First-principles data

According to r²SCAN+rVV10, the 151Eu Mössbauer spectrum of Rb4EuBr6 (space group R-3c) has an isomer shift against EuF3 (Eu) of -13.2 mm/s, a quadrupole coupling (Eu) of -0.33 mm/s, a field gradient Vzz (Eu) of -0.26 ×10²¹ V/m² and a field gradient's asymmetry (Eu) of 0.00.